Y2CoAuAl4 (Amm2) | r2SCAN | convex hull distance ΔE_hull: 74 meV atom⁻¹ | cohesive energy (E_coh): 4.46 eV atom⁻¹ | total density of states (TDOS) at EF: 0.40 per eV per atom | unrenormalized Sommerfeld coefficient γ0: 7.44 mJ/(mol K²) | mass density: 6.00 g/cc | E_form (SOC): -0.626 eV atom⁻¹
tetragonal Rh5In4Sn (#123) | r2SCAN | convex hull distance ΔE_hull: 31 meV atom⁻¹ | cohesive energy (E_coh): 4.48 eV atom⁻¹ | total density of states (TDOS) at EF: 0.39 per eV per atom | unrenormalized Sommerfeld coefficient γ0: 9.2 mJ/(mol K²) | mass density: 10.96 g/cc | E_form (SOC): -0.478 eV atom⁻¹